Calculated properties

Within r2SCAN+rVV10, AtCl$_4$ [I4$_1$/amd] is found to have a ρ$_{calc}$ of 3.85 g/cm³, an E$_{hull}$ (compound itself excluded from the hull) of 35 meV/atom and a density of states at the Fermi level of 0.07 per eV per atom. Within PBEsol, cooperite (PtS) (uniaxial ε_[001] = +1%, ε$_⊥$ = 0) is found to have an E(ε) − E(0) of 1.568 meV/atom and an axial stress under uniaxial loading (tensile positive) of 3.232 GPa. BaCuF4 [Cmc21] was studied in PBEsol+U, where its low-frequency dielectric constant equals 12.8. Within PET-OMAD-S (machine-learned potential), AuCu3-type ScIn$_3$ [Pm-3m] is found to have a G$_H$ of 26.52 GPa, an E$_{VRH}$ of 69.76 GPa, an elastic stiffness constant C$_{11}$ of 95.53 GPa, an elastic stiffness constant C$_{12}$ of 46.62 GPa, an elastic stiffness constant C$_{44}$ of 28.00 GPa and a largest normal-mode wavenumber at the simulation cell's Brillouin-zone center of 187.0 1/cm.